Task: estimate the r²SCAN result for TlClO4 [Pnma].
Answer: constant-volume specific heat capacity at 298 K 0.341 J g⁻¹ K⁻¹

Q: What does r²SCAN give for Ca3Mg3Zn2 [P-62m]?
A: The plasma frequency is 4.75 eV, the √⟨v_F²⟩ is 5.64 ×10⁵ m/s, the λ × ρ_0 is 13.7 ×10⁻¹⁶ Ω m², the smallest principal plasma frequency is 4.56 eV, the largest principal plasma frequency is 5.11 eV and the resistivity × MFP along the best axis is 13.3 ×10⁻¹⁶ Ω m².

Q: What does r²SCAN give for Cu₄O₉As₂ [#62]?
A: The conduction-band effective mass is 8.80 m0.

Task: estimate the HSE06 result for GeSiAs2 [Cm].
Answer: min[E_CB2(k) − E_CB1(k)] for k near the CBM (HSE06, up to 5 eV) 0.57 eV

Task: estimate the r²SCAN+rVV10 with HSE06 band edges result for N replacing Se (N_Se) in ordered GeSe₀.₇₅S₀.₂₅ [#2] (site 2i at 0.3 0.81 0.85) (remark: further charges may be stable).
Answer: unpaired electron count at charge 0 1 and unpaired electron count at charge -1 0.00

Q: What does LDA give for a (100)-oriented surface of titanium vanadium arsenide TiVAs [#129] (10.6 Å film)?
A: The N(E) within ~0.2 eV of E_F is 0.906 states/eV per atom.

Task: estimate the HSE06 result for chrysoberyl (beryllium aluminum oxide).
Answer: calculated band gap 8.33 eV
In experiments on it, the band gap is 9.0 eV (chrysoberyl, single crystal).

Q: What does HSE12 give for the zirconium palladium silicide Zr₂PdSi₂ [#12]?
A: The N(E) within ~0.4 eV of E_F is 0.408 states/eV per atom.

Q: What does r²SCAN + SOC give for the thallium bromide TlBr₂ [#52]?
A: The thermopower of the undoped material at 900 K assuming DOS-proportional scattering is -957 μV K⁻¹.

Q: What does HSE06 + SOC give for p-type carriers in yttrium tungsten nitride YWN₃ [#11]?
A: The Seebeck coefficient α for a doping density of 1e+18/cm³ at 900 K is 761 μV K⁻¹, the Seebeck coefficient α for a doping density of 1e+19/cm³ at 900 K is 563 μV K⁻¹, the Seebeck coefficient α for a doping density of 1e+20/cm³ at 900 K is 366 μV K⁻¹ and the Seebeck coefficient α for a doping density of 1e+21/cm³ at 900 K is 174 μV K⁻¹.

Q: What does r²SCAN give for Ta₂Y₄Si₃C₃ [#15]?
A: The Y 4d PDOS per atom integrated over occupied states is 2.0, the Ta 5d PDOS per atom integrated over occupied states is 3.8, the Si 3p PDOS per atom integrated over occupied states is 2.9, the Si 3p-band center vs. E_F (occupied states) is -3.22 eV, the C 2p PDOS per atom integrated over occupied states is 3.3 and the C 2p-band center vs. E_F (occupied states) is -3.05 eV.

Task: estimate the r²SCAN result for intermetallic Y₂Cu₃Ga₅ [#115].
Answer: electronic DOS at the Fermi energy 0.31 per eV per atom

Q: What does r²SCAN give for intermetallic Y₃ZrPt₁₂ [#123]?
A: The product of resistivity and electron mean free path along the least favourable axis is 18.7 ×10⁻¹⁶ Ω m².

Task: estimate the r²SCAN with HSE06 band edges result for the Cu interstitial (Cuᵢ) in celestine (strontium sulphate) [#62] (in the growth that favours it most).
Answer: formation energy at the VBM for charge state +2 -2.70 eV, formation energy at the VBM for charge state +1 -1.00 eV, formation energy at the VBM for charge state 0 5.16 eV and formation energy at the VBM for charge state -1 9.40 eV

Q: What does r²SCAN with HSE06's shift give for amorphous 34.2In₂O₃-44.3SnO₂-21.5HfO₂ (mol%) (remark: a learned potential made the glass)?
A: The real part of the refractive index at 633 nm is 2.072.

Q: What does r²SCAN give for intermetallic NbNi₅Cu₂ [#139]?
A: The nearest-neighbour Ni–Cu distance is 2.47 angstrom, the nearest-neighbour Nb–Ni distance is 2.54 angstrom and the first-neighbor distance r(Ni–Ni) is 2.54 angstrom.

Q: What does r²SCAN with HSE06 band edges give for Zr₃Mo on a-ZrO₂ (remark: a learned potential made the glass; doubtful)?
A: The hole injection barrier is 4.108 eV.

Q: What does r²SCAN+rVV10 with HSE06 band edges give for O on Bi's site in Ba2ZnBi2 [Ibam]?
A: The 0–0 transition energy for hole capture starting from charge state 0 is 0.37 eV and the classical barrier ΔE_b for non-radiative hole capture in the 0 charge state is 0.00 eV.

Q: What does r²SCAN give for La4Ag2N [C2/m]?
A: The nearest-neighbour La–N distance is 2.53 angstrom and the first-neighbor distance r(Ag–Ag) is 2.94 angstrom.

Q: What does r²SCAN+rVV10 give for hexagonal Zr(101̄0)/wurtz-stannite Cu₂CdSiS₄(110)?
A: The shortest interfacial contact distance is 2.57 angstrom and the interface dipole Δ is -0.44 eV.

Task: estimate the r²SCAN+rVV10 result for Y6CoBi2 [Imm2].
Answer: nearest-neighbour Y–Co distance 2.76 angstrom and nearest-neighbour Y–Bi distance 3.25 angstrom

Q: What does r²SCAN give for tetragonal perovskite strontium tantalum oxynitride (remark: has imaginary modes)?
A: The electronic contribution to the dielectric constant is 7.28, the refractive index is 2.70, the birefringence Δn is 0.825, the sub-gap reflectivity R is 0.211, the α_el is 10.5 Å³ per formula unit and the ω_LO,max is 798 1/cm.

Task: estimate the r²SCAN result for InAsF₆ [#148].
Answer: compression modulus 20 GPa

Q: What does r²SCAN give for RhSbS [#29]?
A: The zz component of the S electric-field-gradient tensor in its principal axis system is 4.61 ×10²¹ V/m², the S-site field-gradient asymmetry parameter is 0.24, the magnitude of C_Q(S) is 7.73 MHz and the highest nuclear quadrupole resonance frequency of sulfur is 3.90 MHz.